* In2Se2S (space group No. 109): DFT (r2SCAN) unit-cell volume 680.8 Å³, number of formula units Z 4, volume per atom 34.04 Å³